At the r2SCAN+rVV10 level, the (3 0 1) face of mixed-valence perovskite CsAuI3 shows a surface energy of 0.24 J/m².
According to r2SCAN, the (0 0 1) face of orthorhombic SrCoGa4 (space group #51) (spin polarisation off) has a surface energy of 0.83 J/m².
At the PET-OMAD-S (machine-learned potential) level, the (1 0 0) face of orthorhombic Ba3Sr3Mg2 (space group #71) (d_slab = 8.9 Å) shows a surface energy of 0.31 J/m².
According to r2SCAN, the (0 1 1) face of orthorhombic SmGdCrNiSi4 (space group #59) has a surface energy of 1.49 J/m².
According to r2SCAN+rVV10, the (1 0 1) face of tetragonal ZnSnSb2 (space group #122) has a surface energy of 0.71 J/m².
At the r2SCAN level, the (1 0 0) face of tetragonal RbKSc2As2O (space group #107) (d_slab = 6.5 Å) shows a surface energy of 0.97 J/m².
At the PBEsol level, the (1 1 0) face of monoclinic Ca2RuRhO6 (space group #12) (d_slab = 8.9 Å) (remark: doubtful) shows a surface energy of 1.62 J/m².
At the r2SCAN+rVV10 level, the (1 1 0) face of cubic Ba8Au4AsP3 (space group #221) shows a surface energy of 0.70 J/m².
At the r2SCAN+U level, the (10-11) face of rhombohedral La3MoO6 (space group #148) (a half layer of Mo termination above O) shows a surface energy of 1.43 J/m².
According to r2SCAN, the (1 1 1) face of tetragonal ScZr2Ga2 (space group #127) has a surface energy of 1.77 J/m².
At the PET-MAD-S 1.6 (machine-learned potential) level, the (0 0 1) face of orthorhombic AgCu (space group #65) (d_slab = 6.9 Å) shows a surface energy of 1.38 J/m².
At the r2SCAN level, the (0 0 1) face of orthorhombic NaFePt2 (space group #62) shows a surface energy of 1.05 J/m².
At the r2SCAN level, the (1 1 1) face of orthorhombic LaNiGe3 (space group #65) (spin polarisation off) shows a surface energy of 1.07 J/m².
At the r2SCAN+rVV10 level, the (1 1 0) face of cubic ZrRuH3 (space group #221) (remark: perhaps lowered by a distortion) shows a surface energy of 0.31 J/m².
At the r2SCAN level, the (1 0 0) face of orthorhombic SnGe3O8 (space group #65) shows a surface energy of 1.15 J/m².
At the r2SCAN+rVV10 level, the (1 0 1) face of tetragonal CdHfN2 (space group #122) (remark: may be polar) shows a surface energy of 2.12 J/m².
At the r2SCAN level, the (0 1 1) face of orthorhombic MgAlSiP3 (space group #20) shows a surface energy of 0.93 J/m².
At the r2SCAN level, the (0001) face of hexagonal MgRe2N4 (space group #194) shows a surface energy of 1.21 J/m².
According to r2SCAN, the (2 0 1) face of tetragonal CaPr2Sn2 (space group #127) has a surface energy of 0.93 J/m².
According to r2SCAN, the (0 1 3) face of orthorhombic Sc3CuSi2 (space group #62) has a surface energy of 1.36 J/m².
According to r2SCAN, the (0 1 0) face of orthorhombic HgZn2Te3 (space group #44) has a surface energy of 0.25 J/m².
At the r2SCAN level, the (11-20) face of hexagonal YGaO3 (space group #185) shows a surface energy of 0.89 J/m².
According to PBEsol, the (0 0 1) face of monoclinic Pt2GaSi (space group #11) (d_slab = 12.5 Å) has a surface energy of 1.50 J/m².
According to r2SCAN, the (1 0 1) face of tetragonal BaCaPb (space group #129) (d_slab = 4.4 Å) has a surface energy of 0.51 J/m².